With r2SCAN, we obtain for Ba4Ni [Fdd2] a magnetic moment of 0.14 μB/formula unit.
Calculations on PtNi4 [I4/m, tetragonal] with MS-B86bl yield a net magnetic moment per f.u. of 3.33 μB.
Calculations on V3OF11 [P21, monoclinic] with r2SCAN+U+rVV10 yield a magnetic moment per formula unit of 1.00 μB.
Calculations on Fe3Ni [P4/mmm, tetragonal] with r2SCAN yield a net magnetic moment per f.u. of 9.27 μB.
With r2SCAN, we obtain for cubic pyrochlore Y2Ge2O7 a total spin moment per formula unit of 0.00 μB.
With r2SCAN, we obtain for Zr4BN3 [C2/m, monoclinic] a total spin moment per formula unit of 0.00 μB.
With r2SCAN, we obtain for Co2RuNi2Al5 [P4mm, tetragonal] (remark: another spin order may be lower) a total magnetic moment per formula unit of 0.78 μB.
With r2SCAN, we obtain for Ta2NbAlB8 [P6/mmm, hexagonal] a magnetic moment per formula unit of 0.00 μB.
Calculations on PtGaSn [F-43m, cubic] with r2SCAN+rVV10 yield a total spin moment of 0.00 μB per formula unit.
Calculations on Co2Fe3VO8 [C2/m] with r2SCAN+U yield a total spin moment per formula unit of 3.00 μB.
Calculations on Fe3V2O8 [Cmce] with PBE+U yield a net moment of 12.00 μB/formula unit.
Calculations on ErZn2 [Imma, orthorhombic] with PBEsol (remark: 4f moments left out) yield a total magnetization of 0.00 μB per formula unit.
Calculations on CdGeTeO6 [P312, trigonal] with r2SCAN yield a total magnetic moment of 0.00 μB per formula unit.
With r2SCAN, we obtain for Th2Ir2Pt4Ga [C2, monoclinic] a magnetic moment of 0.00 μB per formula unit.
Calculations on ZrUS2Se2 [Pmn21, orthorhombic] with rev-vdW-DF2 (remark: another spin order may be lower) yield a total spin moment per formula unit of 1.94 μB.
With r2SCAN+rVV10, we obtain for NaAlSiTe4 [I222, orthorhombic] a total magnetization of 0.00 μB per formula unit.